First-principles data

At the HISS level, Hf2FePd9 (P-3m1) (remark: not the ground state) shows a unit cell volume (Z = 1) of 184.1 Å³.
According to r²SCAN, chalcopyrite BeGeP2 has a unit cell volume of 279.5 Å³ and a number of formula units Z of 4.
According to r2SCAN0, ThCr2Si2-type Pd2LaAs2 has a unit cell volume of 192.5 Å³, a number of formula units Z of 2 and a volume per atom of 19.25 Å³.
According to HSE06, GeTiO3 (R-3) (remark: doubtful: it relaxed to a cell whose proportions differ from the given one's by over 8%) has a unit cell volume (hexagonal axes, Z = 6) of 471.5 Å³.
According to r2SCAN+rVV10, Pb8AgCs6 (R-3) has a unit cell volume (hexagonal axes, Z = 3) of 2100 Å³.
At the vdW-DF-cx level, IrPt4 (I4/m) shows a unit cell volume of 149.5 Å³, a number of formula units Z of 2 and a volume per atom of 14.95 Å³.
According to GGA-PBEsol, Co5Rh2Ir (C222_1) has a unit cell volume (Z = 4) of 374.0 Å³.
At the GGA-PBE level, Al5P3As2 (R3m) shows a unit cell volume (hexagonal axes) of 656.7 Å³ and a number of atoms in the cell of 30.
At the HSE12s level, GaAlSb2 (R3m) shows a unit cell volume (hexagonal axes, 24 atoms) of 698.3 Å³.
According to GGA-PBEsol, ZrTaCN (R3m) has a unit cell volume (hexagonal axes) of 137.1 Å³ and a number of formula units Z of 3.
According to SG4, Al2InP2As (I-4m2) has a unit cell volume of 271.7 Å³ and a number of formula units Z of 2.
At the HSE06 level, Co2CaSi2 (I4/mmm) shows a unit cell volume (10 atoms) of 146.4 Å³.
According to GAM, In2AlGaTe4 (Cm) (remark: doubtful: it relaxed to a cell whose proportions differ from the given one's by over 8%) has a unit cell volume of 625.5 Å³, a number of atoms in the cell of 16 and a volume per atom of 39.10 Å³.
At the r²SCAN level, Ga2Pt5Sc (Pbam) shows a unit cell volume of 249.0 Å³, a number of formula units Z of 2 and a volume per atom of 15.56 Å³.
At the r²SCAN level, FeNi3S4 (C2/m) shows a unit cell volume of 229.8 Å³, a number of atoms in the cell of 16 and a volume per atom of 14.36 Å³.
At the r²SCAN level, Al2Sc2GeO8 (C2/m) shows a unit cell volume of 272.7 Å³ and a number of formula units Z of 2.
According to LAK, SnHfSrBaO6 (F-43m) has a unit cell volume of 567.9 Å³, a number of atoms in the cell of 40 and a volume per atom of 14.20 Å³.
At the CHGNet 0.3.0 (machine-learned potential) level, Al2FeLa3O9 (P-3m1) shows a unit cell volume of 171.9 Å³ and a number of formula units Z of 1.
At the r2SCAN+rVV10 level, ReTa (Pm-3m) shows a unit cell volume of 32.12 Å³ and a number of formula units Z of 1.
At the GGA-PBEsol level, HfPt2B2 (I4/mmm) shows a unit cell volume of 123.6 Å³, a number of atoms in the cell of 10 and a volume per atom of 12.36 Å³.
At the r2SCAN+D3(BJ) level, Ga3V2Ti (Cmmm) shows a unit cell volume of 167.9 Å³, a number of atoms in the cell of 12 and a volume per atom of 13.99 Å³.
According to r²SCAN, GdC4 (Immm) has a unit cell volume of 247.0 Å³ and a number of atoms in the cell of 20.
At the GGA-PBEsol level, Ge3Sn (P3m1) shows a unit cell volume of 107.8 Å³ and a number of atoms in the cell of 4.
According to r2SCAN+U, CoSrF6 (R-3m) has a unit cell volume (hexagonal axes, 24 atoms) of 291.6 Å³.